Calculated properties

According to r²SCAN, SrPuF6 (space group #225) has a cell volume V (Z = 4) of 760.6 Å³.

At the r²SCAN level, CaAu4Si2 (space group #65) shows a cell volume of 260.1 Å³, a number of atoms in the cell of 14 and a volume per atom of 18.58 Å³.